Compound & Symmetry & Theory & Result \\
\hline
Cl$_{6}$KOs & C2/c & r2SCAN+rVV10 & conduction-band density-of-states effective mass 6.4 m₀; CB effective density of states at 300 K 4.1e+20 per cm³; separation between the lowest conduction band and the next one of the same spin 0.00 eV; m$_{h}$ 4.5 m₀; hole density-of-states effective mass 4.4 m₀; VB effective density of states at 300 K 2.3e+20 per cm³ \\
CaMoN2 & P63/mmc & r²SCAN & conduction-band density-of-states effective mass 2.9 m₀; CB effective density of states at 300 K 1.2e+20 per cm³; energy of the next conduction band above the lowest one 0.00 eV; m$_{h}$ 0.26 m₀; hole density-of-states effective mass 0.32 m₀; VB effective density of states at 300 K 4.6e+18 per cm³ \\
C$_{11}$H$_{11}$F$_{3}$O$_{4}$ & C2 & r2SCAN+rVV10 & conduction-band density-of-states effective mass 5.1 m₀; CB effective density of states at 300 K 2.9e+20 per cm³; energy of the next conduction band above the lowest one 0.10 eV; m$_{h}$ 8.1 m₀; hole density-of-states effective mass 12 m₀; VB effective density of states at 300 K 1.1e+21 per cm³ \\
C$_{16}$H$_{13}$Cl$_{2}$FN$_{2}$OS & P$\bar{1}$ & r2SCAN+rVV10 & conduction-band density-of-states effective mass 11 m₀; CB effective density of states at 300 K 9.7e+20 per cm³; energy of the next conduction band above the lowest one 0.03 eV; m$_{h}$ 8.9 m₀; hole density-of-states effective mass 6.2 m₀; VB effective density of states at 300 K 3.9e+20 per cm³ \\